Computed values

Ti$_5$Se$_4$(100) on top of Bi$_2$O$_2$Te(103); r2SCAN+rVV10; shortest film–substrate distance 1.80 angstrom
Ti$_2$AlN(0001) on top of trigonal Pr$_2$O$_3$(0001); r2SCAN+rVV10; shortest film–substrate distance 2.04 angstrom; interfacial dipole 2.73 eV
SiC$_2$N$_4$(110) on top of GaAs(110); r2SCAN+rVV10; shortest film–substrate distance 1.93 angstrom
HoHg(110) on top of ErNiSb(110); r2SCAN+rVV10; shortest film–substrate distance 2.74 angstrom; interfacial dipole 0.16 eV
Au(111) on top of RbNdSe$_2$(0001); r2SCAN+rVV10; shortest film–substrate distance 3.40 angstrom; interfacial dipole 3.05 eV
Mg(0001) on top of Ba$_3$P$_{14}$(011); r2SCAN+rVV10; shortest film–substrate distance 2.55 angstrom; interfacial dipole 0.328 eV
RuAl(100) on top of AgCu$_2$PS$_4$(010); r2SCAN+rVV10; shortest film–substrate distance 2.23 angstrom; interfacial dipole -0.615 eV
TaAs(001) on top of Bi$_2$TeO$_6$(010); r2SCAN+rVV10; shortest film–substrate distance 1.96 angstrom; interfacial dipole 0.86 eV
P63/mmc Zr(10-10) on P-1 Fe3Al2Si3(001); r2SCAN+rVV10; shortest film–substrate distance 2.43 angstrom; interfacial dipole -0.62 eV
ScPt(110) on top of CaSb$_2$O$_6$(11$\bar{2}$0); r2SCAN+rVV10; shortest film–substrate distance 1.95 angstrom; interfacial dipole -1.25 eV
P63/mmc Cr2AlC(0001) on Fm-3m HfO2(111); r2SCAN+rVV10; shortest film–substrate distance 2.00 angstrom; interfacial dipole 0.807 eV
P63/mmc Re(10-10) on P-4m2 InGaP2(001) [zincblende (100)]; r2SCAN+rVV10; shortest film–substrate distance 2.34 angstrom; interfacial dipole 0.51 eV
Y$_3$Ge$_4$(001) on top of SrO(100); r2SCAN+rVV10; shortest film–substrate distance 2.21 angstrom; interfacial dipole 1.98 eV
ScAs(100) on top of HgF$_2$(100); r2SCAN+rVV10; shortest film–substrate distance 1.89 angstrom; interfacial dipole -2.86 eV
GeAsSe(001) on top of MgSc$_2$S$_4$(100); r2SCAN+rVV10; shortest film–substrate distance 2.77 angstrom
I4/mcm CuAl2(110) on I-42d CdGeAs2(110); r2SCAN+rVV10; shortest film–substrate distance 2.42 angstrom; interfacial dipole 0.11 eV
AlB2-type YSi$_2$(10$\bar{1}$1) on top of Bi$_2$Te$_3$(0001); r2SCAN+rVV10; shortest film–substrate distance 3.07 angstrom
PtGe$_2$(010) on top of AgInO$_2$(01$\bar{1}$2); r2SCAN+rVV10; shortest film–substrate distance 1.88 angstrom; interfacial dipole -0.01 eV
tetragonal BaTiO$_3$(100) on top of CaHBr(001); r2SCAN+rVV10; shortest film–substrate distance 3.00 angstrom
Fm-3m CoSi2(110) on I-42m NiSi3P4(102); r2SCAN+rVV10; shortest film–substrate distance 2.20 angstrom; interfacial dipole 0.08 eV
Ir$_2$Si(010) on top of Te(10$\bar{1}$0); r2SCAN+rVV10; shortest film–substrate distance 2.61 angstrom; interfacial dipole 0.58 eV
TiC(100) on top of BaF$_2$(111); r2SCAN+rVV10; shortest film–substrate distance 2.02 angstrom; interfacial dipole 1.65 eV
CoGe(001) on top of CuS$_2$(100); r2SCAN+rVV10; shortest film–substrate distance 2.13 angstrom
TaC(100) on top of YScO$_3$(001); r2SCAN+rVV10; shortest film–substrate distance 2.03 angstrom; interfacial dipole 0.66 eV